PBE+D3(BJ) gives BAlP2 [#160] a unit-cell volume (hexagonal axes) of 188.2 Å³ and a number of atoms in the cell of 12.
PBEsol gives ZrHfCS [#160] a unit cell volume (hexagonal axes, Z = 3) of 176.9 Å³.
PBEsol predicts that PdIr2Zr [#123] has a unit cell volume of 61.25 Å³, a number of atoms in the cell of 4 and a volume per atom of 15.31 Å³.
BEEF-vdW predicts that Y4Hf2As5P [Cm] has a volume of the unit cell of 541.6 Å³ and a number of formula units Z of 2.
r²SCAN+rVV10 gives Mo2VN5 [#63] a conventional cell volume of 363.8 Å³ and a number of formula units Z of 4.
r²SCAN+rVV10 gives NiNb2Se2S4 [#12] a unit cell volume of 356.2 Å³, a number of atoms in the cell of 18 and a volume per atom of 19.79 Å³.
r²SCAN predicts that Y2C [Cmcm] has a cell volume V (12 atoms) of 283.3 Å³.
LDA gives wurtzite GaAs a unit cell volume (Z = 2) of 89.25 Å³.
r²SCAN+SOC gives SnHgCu2Te2Se2 [#42] a volume of the conventional unit cell of 876.1 Å³ and a number of formula units Z of 4.
r²SCAN predicts that VPd2 [C2/m] has a unit-cell volume (Z = 2) of 84.68 Å³.
SevenNet-l3i5 (machine-learned potential) gives NaS [#194] a cell volume V (4 atoms) of 114.4 Å³.
HSE06 predicts that MgGeP2 [I-42d] has a unit cell volume of 352.5 Å³ and a number of atoms in the cell of 16.
optB88-vdW predicts that Ca2N [#166] has a unit cell volume (hexagonal axes, 9 atoms) of 211.1 Å³.
r²SCAN+rVV10 gives zincblende CdS a cell volume V of 200.1 Å³ and a number of atoms in the cell of 8.
PBE predicts that VTi2HfS8 [#47] has a unit cell volume of 243.4 Å³, a number of atoms in the cell of 12 and a volume per atom of 20.28 Å³.
r²SCAN+rVV10 predicts that Mo2VZrN4 [#2] has a unit-cell volume of 162.7 Å³ and a number of formula units Z of 2.
r²SCAN+rVV10 predicts that body-centered cubic Sr has a unit cell volume (2 atoms) of 109.7 Å³.
MACE-MPA-0 (machine-learned potential) gives wurtzite ZnS [#186] a volume of the conventional unit cell of 81.09 Å³ and a number of atoms in the cell of 4.
LDA gives AlCdF5 [#71] a unit-cell volume (14 atoms) of 177.1 Å³.
r²SCAN+D4 predicts that SiAsH6I [#8] has a volume of the unit cell of 340.6 Å³ and a number of formula units Z of 2.
r²SCAN predicts that LaPt4Si [Cmcm] has a unit-cell volume of 423.8 Å³ and a number of atoms in the cell of 24.
r²SCAN predicts that Zr4HfSc3 [#25] has a conventional cell volume (8 atoms) of 187.4 Å³ and a volume per atom of 23.42 Å³.
r²SCAN+U+rVV10 gives Re2W5O22 [#2] a unit cell volume (29 atoms) of 391.8 Å³.
HSE06 gives ZrKCs2OCl5 [#107] a cell volume (Z = 2) of 633.4 Å³.